{"compound": "CaIrO3", "space_group": "Cmcm", "method": "r²SCAN", "isochoric heat capacity (50 K) [J/(mol K)]": 11.0, "isochoric heat capacity (100 K) [J/(mol K)]": 36.0, "isochoric heat capacity (200 K) [J/(mol K)]": 75.5, "isochoric heat capacity (298 K) [J/(mol K)]": 96.0, "isochoric heat capacity (600 K) [J/(mol K)]": 116.0, "isochoric heat capacity (1000 K) [J/(mol K)]": 121.5}
{"compound": "Pb-substituted Cu3Al (1 of 6 Al sites)", "method": "r²SCAN", "remark": "it fails the test of stability", "volume change on forming from the elements [%]": -4.87, "heat of formation [eV/atom]": -0.112, "energy above competing phases [eV/atom]": 0.056}
{"compound": "Cu-Si metallic glass (39 at.% Si, balance Cu)", "method": "r²SCAN", "remark": "a learned potential made the glass; some cells are partly ordered", "vibrational entropy at 300 K [k_B per atom]": 3.74, "zero-point energy [meV/atom]": 37.3}
{"compound": "orthorhombic YPdSi", "space_group": "No. 44", "method": "r²SCAN", "energy above hull [meV/atom]": 6, "cohesive energy [eV/atom]": 5.34, "states at Fermi level [per eV per atom]": 0.35, "unenhanced Sommerfeld coefficient [mJ/(mol K²)]": 2.46, "density [g/cm³]": 6.59}
{"compound": "orthorhombic K3OCl", "space_group": "No. 62", "method": "r2SCAN+rVV10", "isochoric heat capacity (50 K) [J/(mol K)]": 51.5, "isochoric heat capacity (100 K) [J/(mol K)]": 88.0, "isochoric heat capacity (200 K) [J/(mol K)]": 112.0, "isochoric heat capacity (298 K) [J/(mol K)]": 118.5, "isochoric heat capacity (600 K) [J/(mol K)]": 123.0, "isochoric heat capacity (1000 K) [J/(mol K)]": 124.0}
{"compound": "tetragonal CsBr2Cl4", "space_group": "No. 122", "method": "r2SCAN+rVV10", "energy above hull [meV/atom]": 58, "cohesive energy [eV/atom]": 2.06, "states at Fermi level [per eV per atom]": 0.27, "unenhanced Sommerfeld coefficient [mJ/(mol K²)]": 4.48, "density [g/cm³]": 3.23}
{"compound": "orthorhombic Nb2CN", "space_group": "No. 51", "method": "PBEsol+DMFT", "electronic heat capacity coefficient γ [mJ/(mol K²)]": 4.432}
{"compound": "cubic BiCu3Co4O12", "space_group": "No. 204", "method": "r2SCAN+U, harmonic", "ratio of the lowest phonon gap's upper edge to its lower (1 if there is no gap) by r2SCAN+U": 1.08, "zero-point energy by r2SCAN+U [meV per atom]": 75.6, "vibrational entropy at 298 K by r2SCAN+U [J/(mol K)]": 318}
{"compound": "tetragonal La2ZrIr4Ga3", "space_group": "No. 115", "method": "r²SCAN", "energy above hull [meV/atom]": 9, "cohesive energy [eV/atom]": 5.91, "states at Fermi level [per eV per atom]": 0.52, "unenhanced Sommerfeld coefficient [mJ/(mol K²)]": 12.2, "density [g/cm³]": 11.33, "formation energy with spin-orbit coupling [eV/atom]": -0.841}
{"compound": "cubic KCd13", "space_group": "No. 226", "method": "r²SCAN", "energy above hull [meV/atom]": 0.0, "cohesive energy [eV/atom]": 1.14, "states at Fermi level [per eV per atom]": 0.16, "unenhanced Sommerfeld coefficient [mJ/(mol K²)]": 5.3, "density [g/cm³]": 7.51}
{"compound": "rhombohedral Sb2Te3", "space_group": "R-3m", "measured": "heat capacity = 30.767 cal/(mol K) (298 K)", "method": "r2SCAN+rVV10", "heat capacity at constant pressure at 300 K [J/(mol K)]": 124.5, "specific heat at 300 K [J/(g K)]": 0.199}
{"compound": "amorphous aluminum calcium boron silicon oxide (Al0.61Ca0.17B0.14Si0.08O1.455)", "method": "r2SCAN+rVV10", "remark": "a learned potential made the glass", "vibrational entropy at 300 K [k_B per atom]": 1.76, "zero-point energy [meV/atom]": 93.4}
{"compound": "tetragonal Sr2Pd4In3Sb", "space_group": "No. 115", "method": "r²SCAN", "energy above hull [meV/atom]": 83, "cohesive energy [eV/atom]": 3.68, "states at Fermi level [per eV per atom]": 0.37, "unenhanced Sommerfeld coefficient [mJ/(mol K²)]": 8.7, "density [g/cm³]": 7.53, "formation energy with spin-orbit coupling [eV/atom]": -0.708}
{"compound": "monoclinic HfZrTiNiPd3As4", "space_group": "No. 6", "method": "r²SCAN", "energy above hull [meV/atom]": 19, "cohesive energy [eV/atom]": 4.94, "states at Fermi level [per eV per atom]": 0.10, "unenhanced Sommerfeld coefficient [mJ/(mol K²)]": 2.5, "density [g/cm³]": 8.81, "formation energy with spin-orbit coupling [eV/atom]": -0.828}
{"compound": "tetragonal Mn2Fe", "space_group": "No. 139", "method": "r²SCAN", "energy above hull [meV/atom]": 84, "cohesive energy [eV/atom]": 3.62, "states at Fermi level [per eV per atom]": 0.93, "unenhanced Sommerfeld coefficient [mJ/(mol K²)]": 6.57, "density [g/cm³]": 6.71}
{"compound": "orthorhombic Mn2TeSe2", "space_group": "No. 71", "method": "r²SCAN", "energy above hull [meV/atom]": 137, "cohesive energy [eV/atom]": 3.37, "states at Fermi level [per eV per atom]": 0.39, "unenhanced Sommerfeld coefficient [mJ/(mol K²)]": 4.55, "density [g/cm³]": 5.56, "formation energy with spin-orbit coupling [eV/atom]": -0.615}
{"compound": "orthorhombic LS2 (Li2Si2O5)", "space_group": "No. 60", "measured": "Li2Si2O5 (phase not stated): heat capacity = 138.07 J/(mol K) (298.15 K)", "method": "r²SCAN", "isochoric heat capacity (50 K) [J/(mol K)]": 12.6, "isochoric heat capacity (100 K) [J/(mol K)]": 42.3, "isochoric heat capacity (200 K) [J/(mol K)]": 102.6, "isochoric heat capacity (298 K) [J/(mol K)]": 141.3, "isochoric heat capacity (600 K) [J/(mol K)]": 193.5, "isochoric heat capacity (1000 K) [J/(mol K)]": 211.5}
{"compound": "Y2AgSe", "space_group": "Cmcm", "method": "r²SCAN", "energy above hull [meV/atom]": 0.0, "cohesive energy [eV/atom]": 4.59, "states at Fermi level [per eV per atom]": 0.50, "unenhanced Sommerfeld coefficient [mJ/(mol K²)]": 4.72, "density [g/cm³]": 6.17}
{"compound": "orthorhombic La2PtGa5", "space_group": "No. 63", "method": "r²SCAN", "energy above hull [meV/atom]": 88, "cohesive energy [eV/atom]": 4.26, "states at Fermi level [per eV per atom]": 0.31, "unenhanced Sommerfeld coefficient [mJ/(mol K²)]": 5.76, "density [g/cm³]": 7.94, "formation energy with spin-orbit coupling [eV/atom]": -0.790}
{"compound": "monoclinic AgCdInSe3", "space_group": "No. 8", "method": "r2SCAN+rVV10", "vibrational entropy (50 K) [J/(mol K)]": 60.0, "vibrational entropy (100 K) [J/(mol K)]": 123.0, "vibrational entropy (200 K) [J/(mol K)]": 211.2, "vibrational entropy (298 K) [J/(mol K)]": 267.6, "vibrational entropy (600 K) [J/(mol K)]": 370.2, "vibrational entropy (1000 K) [J/(mol K)]": 445.8}
{"compound": "Ti4Zn3In", "space_group": "P4/mmm", "method": "r²SCAN", "energy above hull [meV/atom]": 0.0, "cohesive energy [eV/atom]": 3.47, "states at Fermi level [per eV per atom]": 0.35, "unenhanced Sommerfeld coefficient [mJ/(mol K²)]": 6.48, "density [g/cm³]": 6.38}
{"compound": "NiAgAu", "space_group": "P4/nmm", "method": "r²SCAN", "energy above hull [meV/atom]": 91, "cohesive energy [eV/atom]": 3.61, "states at Fermi level [per eV per atom]": 0.62, "unenhanced Sommerfeld coefficient [mJ/(mol K²)]": 4.41, "density [g/cm³]": 13.32, "formation energy with spin-orbit coupling [eV/atom]": 0.032}
{"compound": "monoclinic CoPt3Ge4", "space_group": "No. 6", "method": "r²SCAN", "energy above hull [meV/atom]": 0.0, "cohesive energy [eV/atom]": 5.05, "states at Fermi level [per eV per atom]": 0.23, "unenhanced Sommerfeld coefficient [mJ/(mol K²)]": 4.40, "density [g/cm³]": 12.45, "formation energy with spin-orbit coupling [eV/atom]": -0.370}
{"compound": "tetragonal LaUO2Cl2", "space_group": "No. 99", "method": "r2SCAN+U", "vibrational entropy (50 K) [J/(mol K)]": 18.6, "vibrational entropy (100 K) [J/(mol K)]": 59.4, "vibrational entropy (200 K) [J/(mol K)]": 130.2, "vibrational entropy (298 K) [J/(mol K)]": 181.2, "vibrational entropy (600 K) [J/(mol K)]": 279.6, "vibrational entropy (1000 K) [J/(mol K)]": 354.6}
{"compound": "cubic NbFe4Pd", "space_group": "No. 216", "method": "PBEsol+DMFT", "electronic heat capacity coefficient γ [mJ/(mol K²)]": 164.64}
{"compound": "cubic ordered PdAl1.75In0.25", "space_group": "No. 215", "method": "r²SCAN", "mean linear thermal expansion coefficient at 300 K [10⁻⁶/K]": 10.13, "mean Grüneisen parameter at 300 K": 1.630, "heat capacity at constant pressure at 300 K [J/(mol K)]": 70.95, "entropy at 298.15 K [J/(mol K)]": 91.83}
{"compound": "tetragonal MgMn2Ga2", "space_group": "No. 127", "method": "r²SCAN", "energy above hull [meV/atom]": 35, "cohesive energy [eV/atom]": 2.94, "states at Fermi level [per eV per atom]": 0.22, "unenhanced Sommerfeld coefficient [mJ/(mol K²)]": 2.55, "density [g/cm³]": 5.77}
{"compound": "tetragonal La2Zn4Ga3Ge", "space_group": "No. 115", "method": "r²SCAN", "energy above hull [meV/atom]": 29, "cohesive energy [eV/atom]": 3.17, "states at Fermi level [per eV per atom]": 0.31, "unenhanced Sommerfeld coefficient [mJ/(mol K²)]": 7.2, "density [g/cm³]": 6.97}
{"compound": "orthorhombic Mn6SiB2", "space_group": "No. 71", "method": "r2SCAN+DMFT at 600 K with a fixed double counting", "magnetic ions' share of the states at the poorer edge of the gap by DMFT, taken as 0 if there is no gap or a wide band sets it [%]": 0.00, "electronic heat capacity coefficient by DMFT [mJ/(mol K²)]": 66.6}
{"compound": "hexagonal Ta3V7Si6", "space_group": "No. 189", "method": "r²SCAN", "energy above hull [meV/atom]": 21, "cohesive energy [eV/atom]": 5.91, "states at Fermi level [per eV per atom]": 0.54, "unenhanced Sommerfeld coefficient [mJ/(mol K²)]": 20.2, "density [g/cm³]": 7.97, "formation energy with spin-orbit coupling [eV/atom]": -0.627}
{"compound": "tetragonal TlBa2CuO5", "space_group": "No. 123", "method": "r²SCAN", "energy above hull [meV/atom]": 67, "cohesive energy [eV/atom]": 4.40, "states at Fermi level [per eV per atom]": 0.38, "unenhanced Sommerfeld coefficient [mJ/(mol K²)]": 8.10, "density [g/cm³]": 7.49, "formation energy with spin-orbit coupling [eV/atom]": -1.695}
{"compound": "YAuSe2", "space_group": "Pmn21", "method": "r2SCAN+rVV10", "isochoric heat capacity (50 K) [J/(mol K)]": 47.6, "isochoric heat capacity (100 K) [J/(mol K)]": 75.6, "isochoric heat capacity (200 K) [J/(mol K)]": 92.4, "isochoric heat capacity (298 K) [J/(mol K)]": 96.4, "isochoric heat capacity (600 K) [J/(mol K)]": 98.8, "isochoric heat capacity (1000 K) [J/(mol K)]": 99.6}